{"compound": "monoclinic Li4I2Te2O6", "space_group": "P21/c", "method": "r2SCAN+rVV10 with independent particles and HSE06's gap, where absorption reaches 1 per μm", "remark": "by direct transitions alone, 0.04 eV above the indirect gap", "optical absorption edge taken at α = 1 μm⁻¹ [eV]": 1.59}
{"compound": "rhombohedral SrBaPI", "space_group": "R-3m", "system": "gap: G0W0, wavelength: 450, thickness: 500", "method": "r2SCAN with independent particles and G0W0's gap, where absorption reaches 1 per μm", "optical absorption edge taken at α = 1 μm⁻¹ [eV]": 2.50}
{"compound": "triclinic Mn7K6Sb3O18", "space_group": "P-1", "system": "gap: HSE06, wavelength: 589, thickness: 500", "method": "r2SCAN+U with independent particles and HSE06's gap, where absorption reaches 1 per μm", "optical absorption edge taken at α = 1 μm⁻¹ [eV]": 2.04}
{"compound": "tetragonal TeBr2Cl2", "space_group": "I-42m", "method": "r2SCAN+rVV10 with independent particles and HSE06's gap, where absorption reaches 1 per μm", "remark": "by direct transitions alone, 0.04 eV above the indirect gap", "optical absorption edge taken at α = 1 μm⁻¹ [eV]": 3.52}
{"compound": "rhombohedral g-C3N4", "method": "r2SCAN+rVV10 with independent particles and HSE06's gap, where absorption reaches 1 per μm", "remark": "0.55 eV above the gap", "optical absorption edge taken at α = 1 μm⁻¹ [eV]": 3.35}
{"compound": "cubic Mg3P2", "space_group": "Ia-3", "method": "r2SCAN with independent particles and HSE06's gap, where absorption reaches 1 per μm", "remark": "0.64 eV above the gap", "optical absorption edge taken at α = 1 μm⁻¹ [eV]": 2.89}
{"compound": "hexagonal MoTeSe", "space_group": "P-6m2", "system": "gap: HSE06, wavelength: 589, thickness: 500", "method": "r2SCAN+rVV10 with independent particles and HSE06's gap, where absorption reaches 1 per μm", "optical absorption edge taken at α = 1 μm⁻¹ [eV]": 1.49}
{"compound": "orthorhombic AlOI", "space_group": "Pca21", "system": "gap: G0W0, wavelength: 230, thickness: 500", "method": "r2SCAN+rVV10 with independent particles and G0W0's gap, where absorption reaches 1 per μm", "optical absorption edge taken at α = 1 μm⁻¹ [eV]": 4.59}
{"compound": "orthorhombic LiB6C", "space_group": "Amm2", "system": "gap: G0W0, wavelength: 1550, thickness: 500", "method": "r2SCAN with independent particles and G0W0's gap, where absorption reaches 1 per μm", "remark": "by direct transitions alone, 0.98 eV above the indirect gap", "optical absorption edge taken at α = 1 μm⁻¹ [eV]": 3.39}
{"compound": "triclinic CaCdSe4C4N4", "space_group": "P-1", "system": "gap: HSE06, wavelength: 589, thickness: 500", "method": "r2SCAN with independent particles and HSE06's gap, where absorption reaches 1 per μm", "remark": "by direct transitions alone, 0.18 eV above the indirect gap", "optical absorption edge taken at α = 1 μm⁻¹ [eV]": 4.12}
{"compound": "rhombohedral HgK4P2", "space_group": "R-3m", "method": "an independent-particle absorption spectrum (r2SCAN+rVV10, shifted to HSE06's gap)", "remark": "by direct transitions alone, 0.59 eV above the indirect gap", "optical absorption edge taken at α = 1 μm⁻¹ [eV]": 2.28}
{"compound": "Sc2(CN2)3", "space_group": "P63/mcm", "system": "gap: HSE06, wavelength: 589, thickness: 500", "method": "r2SCAN with independent particles and HSE06's gap, where absorption reaches 1 per μm", "remark": "by direct transitions alone, 0.19 eV above the indirect gap", "optical absorption edge taken at α = 1 μm⁻¹ [eV]": 4.04}
{"compound": "triclinic Hg8Sb3O4F15", "space_group": "P1", "method": "r2SCAN with independent particles and HSE06's gap, where absorption reaches 1 per μm", "optical absorption edge taken at α = 1 μm⁻¹ [eV]": 3.37}
{"compound": "cubic WLi2O4", "space_group": "Fd-3m", "system": "gap: HSE06, wavelength: 589, thickness: 500", "method": "r2SCAN with independent particles and HSE06's gap, where absorption reaches 1 per μm", "optical absorption edge taken at α = 1 μm⁻¹ [eV]": 6.39}
{"compound": "trigonal In2ZnS4", "space_group": "P3m1", "method": "r2SCAN+rVV10 with independent particles and HSE06's gap, where absorption reaches 1 per μm", "remark": "0.58 eV above the gap", "optical absorption edge taken at α = 1 μm⁻¹ [eV]": 1.65}
{"compound": "hexagonal ScY2H3Te3", "space_group": "P-62m", "system": "gap: G0W0, wavelength: 480, thickness: 500", "method": "r2SCAN+rVV10 with independent particles and G0W0's gap, where absorption reaches 1 per μm", "remark": "by direct transitions alone, 0.04 eV above the indirect gap", "optical absorption edge taken at α = 1 μm⁻¹ [eV]": 2.20}
{"compound": "tetragonal CdCuAsSe4", "space_group": "I-4", "method": "r2SCAN+rVV10 with independent particles and HSE06's gap, where absorption reaches 1 per μm", "optical absorption edge taken at α = 1 μm⁻¹ [eV]": 1.19}
{"compound": "rock-salt AgCl", "space_group": "Fm-3m", "system": "gap: HSE06, wavelength: 589, thickness: 500", "method": "r2SCAN+rVV10 with independent particles and HSE06's gap, where absorption reaches 1 per μm", "remark": "by direct transitions alone, 2.21 eV above the indirect gap", "optical absorption edge taken at α = 1 μm⁻¹ [eV]": 4.62}
{"compound": "monoclinic B4P4N4Se3", "space_group": "Cm", "method": "r2SCAN with independent particles and HSE06's gap, where absorption reaches 1 per μm", "remark": "by direct transitions alone, 0.22 eV above the indirect gap", "optical absorption edge taken at α = 1 μm⁻¹ [eV]": 3.16}
{"compound": "tetragonal MoCsAsO6", "space_group": "P43", "method": "r2SCAN with independent particles and HSE06's gap, where absorption reaches 1 per μm", "remark": "by direct transitions alone, 0.12 eV above the indirect gap", "optical absorption edge taken at α = 1 μm⁻¹ [eV]": 3.44}
{"compound": "orthorhombic SnHfS3", "space_group": "Pnma", "system": "gap: G0W0, wavelength: 589, thickness: 500", "method": "r2SCAN with independent particles and G0W0's gap, where absorption reaches 1 per μm", "remark": "0.47 eV above the gap", "optical absorption edge taken at α = 1 μm⁻¹ [eV]": 2.69}
{"compound": "monoclinic As2Te3", "method": "r2SCAN+rVV10 with independent particles and r2SCAN+rVV10's gap, where absorption reaches 1 per μm", "remark": "by direct transitions alone, 0.13 eV above the indirect gap", "optical absorption edge taken at α = 1 μm⁻¹ [eV]": 0.66}
{"compound": "orthorhombic CdBaSbH", "space_group": "Pmn21", "method": "r2SCAN with independent particles and r2SCAN's gap, where absorption reaches 1 per μm", "remark": "by direct transitions alone, 0.32 eV above the indirect gap", "optical absorption edge taken at α = 1 μm⁻¹ [eV]": 1.45}